First-principles data

Crystal	Symmetry	Method	Result
Sr2BiOsO6	C2/m	r2SCAN meta-GGA	electric field gradient Vzz at Sr -5.16 ×10²¹ V/m²; ηQ(Sr) 0.71; Sr quadrupolar coupling magnitude 38.1 MHz; max. NQR freq. (Sr) 6.08 MHz
La3ZnAlSe7	P6_3	r²SCAN+rVV10	electric field gradient Vzz at La 7.48 ×10²¹ V/m²; ηQ(La) 0.88; La quadrupolar coupling magnitude 37.2 MHz; max. NQR freq. (La) 7.32 MHz; electric field gradient Vzz at Zn 14.8 ×10²¹ V/m²; ηQ(Zn) 0.00